Calculated properties

| Crystal | Symmetry | Theory | Net moment [μB/atom] |
|---|---|---|---|
| FeRhS4 | P21/c | r²SCAN | 0.14 |